When a randomly mixed alloy of YNiSb0.743Bi0.257 (F-43m, #216) is calculated with DFT (r2SCAN), the formation energy per atom is -0.93 eV atom⁻¹.
We ran r2SCAN+U on CdGaWO5 (C2/c, #15) and found that its formation energy per atom is -1.94 eV atom⁻¹.